We ran r²SCAN on Zr₃Co₂Rh (Cmmm, orthorhombic) and found that its energy above the convex hull is 16 meV per atom, its atomisation energy per atom is 5.81 eV per atom, its DOS at E_F is 0.62 per eV per atom, its bare electronic specific heat coefficient γ is 8.76 mJ/(mol K²) and its crystal density is 8.06 g cm⁻³.
We ran r²SCAN on Ti2VRu3 (P4/mmm) and found that its energy above the convex hull is 20 meV per atom, its atomisation energy per atom is 6.14 eV per atom, its DOS at E_F is 0.38 per eV per atom, its bare electronic specific heat coefficient γ is 5.34 mJ/(mol K²) and its crystal density is 8.85 g cm⁻³.
We ran r²SCAN on Y₂MgCu₃Ga₄ (P4̄m2, tetragonal) and found that its energy above the convex hull is 49 meV per atom, its atomisation energy per atom is 3.76 eV per atom, its DOS at E_F is 0.45 per eV per atom, its bare electronic specific heat coefficient γ is 10.6 mJ/(mol K²) and its crystal density is 6.30 g cm⁻³.
We ran r²SCAN on WAl3 (C2/m) and found that its energy above the convex hull is 0.0 meV per atom, its atomisation energy per atom is 4.89 eV per atom, its DOS at E_F is 0.04 per eV per atom, its bare electronic specific heat coefficient γ is 0.36 mJ/(mol K²), its crystal density is 7.35 g cm⁻³ and its formation enthalpy with spin-orbit coupling is -0.182 eV per atom.